At the r2SCAN with HSE06 band edges level, a N-for-O substitution (N_O) in double perovskite MoMgBa2O6 (remark: further charges may be stable) shows a zero phonon line (electron capture at charge 0) of 1.98 eV, a relaxation energy (electron capture at charge 0) of 1.28 eV, a mean phonon energy (electron capture at charge 0) of 57 meV, a lower bound on the Huang Rhys factor (electron capture at charge 0) of 22.5 and a classical barrier to nonradiative capture (electron capture at charge 0) of 0.10 eV. At the r2SCAN with HSE06 band edges level, Ca on Ti's site in orthorhombic CaTiO3 (space group Pnma) (remark: further charges may be stable; By its imaginary polar vibration the perfect crystal would distort at 0 K, and these numbers are for the undistorted form) shows a zero phonon line (electron capture at charge -1) of 3.03 eV, a relaxation energy (electron capture at charge -1) of 1.30 eV, a mean phonon energy (electron capture at charge -1) of 63 meV, a lower bound on the Huang Rhys factor (electron capture at charge -1) of 20.6, a classical barrier to nonradiative capture (electron capture at charge -1) of 0.58 eV and an emission peak if radiative (electron capture at charge -1) of 1.73 eV. According to r2SCAN with HSE06 band edges, Se vacancy in SrCuScSe2S (space group Cmcm) (remark: further charges may be stable) has a zero phonon line (hole capture at charge +1) of 0.94 eV, a relaxation energy (hole capture at charge +1) of 0.63 eV, a mean phonon energy (hole capture at charge +1) of 20 meV, a lower bound on the Huang Rhys factor (hole capture at charge +1) of 31.7 and a classical barrier to nonradiative capture (hole capture at charge +1) of 0.04 eV. At the r2SCAN with HSE06 band edges level, a Sr monovacancy (V_Sr) in Au2Sr4BaO8 (space group I4/mmm) (remark: further charges may be stable) shows a zero phonon line (electron capture at charge -1) of 2.07 eV, a relaxation energy (electron capture at charge -1) of 0.70 eV, a mean phonon energy (electron capture at charge -1) of 55 meV, a lower bound on the Huang Rhys factor (electron capture at charge -1) of 12.7, a classical barrier to nonradiative capture (electron capture at charge -1) of 0.67 eV and an emission peak if radiative (electron capture at charge -1) of 1.37 eV. At the r2SCAN with HSE06 band edges level, a Li-for-Sr substitution (Li_Sr) in SrBi6O20P4 (space group P-1) (remark: further charges may be stable) shows a zero phonon line (electron capture at charge 0) of 4.10 eV, a relaxation energy (electron capture at charge 0) of 1.36 eV, a mean phonon energy (electron capture at charge 0) of 67 meV, a classical barrier to nonradiative capture (electron capture at charge 0) of 1.38 eV, an emission peak if radiative (electron capture at charge 0) of 2.74 eV and an emission width at 300 K (electron capture at charge 0) of 0.76 eV. According to r2SCAN with HSE06 band edges, a Mg-for-La substitution (Mg_La) in PdLa2BaO5 (space group P4/mbm) (remark: further charges may be stable) has a zero phonon line (electron capture at charge 0) of 3.60 eV, a relaxation energy (electron capture at charge 0) of 0.74 eV, a mean phonon energy (electron capture at charge 0) of 64 meV, a lower bound on the Huang Rhys factor (electron capture at charge 0) of 11.5, a classical barrier to nonradiative capture (electron capture at charge 0) of 2.76 eV and an emission peak if radiative (electron capture at charge 0) of 2.86 eV. According to r2SCAN with HSE06 band edges, Tm on La's site in LaTmO3 (space group Pnma) (remark: further charges may be stable) has a zero phonon line (hole capture at charge -2) of 5.51 eV, a relaxation energy (hole capture at charge -2) of 0.74 eV, a mean phonon energy (hole capture at charge -2) of 49 meV, a lower bound on the Huang Rhys factor (hole capture at charge -2) of 15.1 and an emission peak if radiative (hole capture at charge -2) of 4.77 eV. According to r2SCAN with HSE06 band edges, a Ta monovacancy (V_Ta) in Ta2Ca4O9 (space group P21/c) (4e site (0.17, 0.51, 0.34)) has a zero phonon line (electron capture at charge -4) of 2.82 eV, a relaxation energy (electron capture at charge -4) of 0.98 eV, a mean phonon energy (electron capture at charge -4) of 54 meV, a lower bound on the Huang Rhys factor (electron capture at charge -4) of 18.2, a classical barrier to nonradiative capture (electron capture at charge -4) of 0.86 eV and an emission peak if radiative (electron capture at charge -4) of 1.84 eV.